First-principles data

B2 HgLa
functional: DFT-r2SCAN
Raman efficiency of the strongest peak: 0 ×10⁻⁹ per cm per sr
Raman scattering efficiency dS/dΩ summed over all modes: 0 ×10⁻⁹ per cm per sr